Compound & Space group & System & Functional & Electron-phonon coupling constant \\
\hline
hexagonal BaCuGa & No. 194 & spin-orbit: if heavy & linear response in r2SCAN & 0.712 \\